Simulation summary

r2SCAN predicts that MgIr$_{4}$ZnGa$_{2}$ (P4/mmm) has a unit cell volume of 110.6 Å³ and a number of formula units Z of 1.
MS1 predicts that Ag$_{2}$HgSnSe$_{4}$ (I$\bar{4}$2m) has a unit cell volume (Z = 2) of 451.0 Å³.
r2SCAN gives LuScTa$_{2}$O$_{8}$ (C2) a unit cell volume of 273.9 Å³ and a number of formula units Z of 2.
r2SCAN predicts that Ti2SeS2 (C2/m) has a unit cell volume (20 atoms) of 371.2 Å³.
r2SCAN gives PbGeAs$_{2}$ (I$\bar{4}$2d) a unit cell volume (16 atoms) of 424.3 Å³.
r2SCAN+D3(BJ)-ATM+SOC predicts that Nb$_{4}$ZnAlN$_{2}$ (P$\bar{6}$m2) has a unit cell volume (Z = 1) of 110.9 Å³ and a volume per atom of 13.87 Å³.
MACE-MPA-0 (machine-learned potential) predicts that LiGaO$_{2}$ (Pna2$_{1}$) has a unit cell volume (Z = 4) of 180.3 Å³.
r2SCAN+U predicts that BaFe2O4 (Ima2) has a unit cell volume of 439.9 Å³ and a number of formula units Z of 4.
r2SCAN+D3(BJ) predicts that C6H4Br2S (P21/c) has a unit cell volume (52 atoms) of 735.8 Å³.
r2SCAN+rVV10 gives AgCu$_{2}$VTe$_{4}$ (P$\bar{4}$2m) a unit cell volume of 215.6 Å³ and a number of atoms in the cell of 8.
r2SCAN+SOC gives K$_{2}$AgSbO$_{4}$ (I$\bar{4}$) a unit cell volume of 291.2 Å³ and a number of formula units Z of 2.
OFR2 gives CsCl-type RhIn (Pm$\bar{3}$m) a unit cell volume (2 atoms) of 32.51 Å³.
LDA predicts that fcc Cu has a unit cell volume of 43.77 Å³ and a number of atoms in the cell of 4.
AM05 predicts that WC-type MoN has a unit cell volume of 19.83 Å³ and a number of formula units Z of 1.
PET-MAD-S 1.6 (machine-learned potential) predicts that Ge2Sn2S3Te (Cm) (remark: doubtful: it relaxed to a cell whose proportions differ from the given one's by over 8%) has a unit cell volume of 414.8 Å³ and a number of atoms in the cell of 16.
PBE gives LuIn3 (Pm-3m) a unit cell volume (4 atoms) of 97.66 Å³.
BEEF-vdW gives ZrMoGe$_{2}$Sb$_{2}$ (P4mm) a unit cell volume of 119.6 Å³ and a number of atoms in the cell of 6.
MACE-MPA-0 (machine-learned potential) predicts that Mg$_{2}$CdZn$_{4}$O$_{7}$ (R3m) has a unit cell volume (hexagonal axes, 42 atoms) of 543.6 Å³ and a volume per atom of 12.94 Å³.
PBEsol gives CuInTe$_{2}$ (R3m) a unit cell volume (hexagonal axes, Z = 3) of 353.3 Å³ and a volume per atom of 29.44 Å³.
r2SCAN+SOC gives BaSrPdAg (Amm2) a unit cell volume (Z = 2) of 250.2 Å³.
MS-PBEl predicts that SrRhCoP$_{2}$ (I$\bar{4}$m2) has a unit cell volume (10 atoms) of 175.3 Å³ and a volume per atom of 17.53 Å³.
r2SCAN predicts that RuIr (P-6m2) has a unit cell volume (Z = 1) of 27.70 Å³.
r2SCANh gives MgCd$_{2}$Zn$_{2}$O$_{5}$ (R3m) a unit cell volume (hexagonal axes, 30 atoms) of 401.1 Å³.
PET-MAD-S 1.6 (machine-learned potential) gives HfZr$_{3}$N$_{4}$ (Pmmm) a unit cell volume of 96.30 Å³ and a number of atoms in the cell of 8.
PBEsol predicts that HgInGaSe$_{4}$ (C2) has a unit cell volume of 371.1 Å³ and a number of atoms in the cell of 14.
r2SCAN+rVV10 gives Cu$_{2}$Ga$_{2}$TeS$_{3}$ (C2) a unit cell volume of 325.1 Å³ and a number of atoms in the cell of 16.
PBEsol predicts that Be2SiGeAs4 (I-4) has a unit cell volume of 307.6 Å³ and a number of formula units Z of 2.
PET-OMat-S (machine-learned potential) predicts that SiGe (Cm) has a unit cell volume of 351.3 Å³ and a number of atoms in the cell of 16.
HSE06 gives Co3In2Ge2 (Immm) a unit cell volume of 206.4 Å³, a number of formula units Z of 2 and a volume per atom of 14.75 Å³.
PBE predicts that Zr$_{3}$Nb$_{2}$Zn$_{3}$ (P6$_{3}$/mcm) has a unit cell volume (Z = 2) of 297.0 Å³ and a volume per atom of 18.56 Å³.
r2SCAN+rVV10 gives TiNb$_{5}$Al$_{2}$C$_{4}$ (P3m1) a unit cell volume of 159.5 Å³ and a number of formula units Z of 1.
LAK predicts that Au (Im$\bar{3}$m) has a unit cell volume (2 atoms) of 38.75 Å³.